PBE run on SrCu₂Ga intermetallic in R3̄m, #166 finished: calculated energy band gap = 0.0 eV
r2SCAN run on lutetium platinum silicide (LuPt₂Si) in Pnma, #62, (110)-oriented surface finished: work function φ = 4.4 eV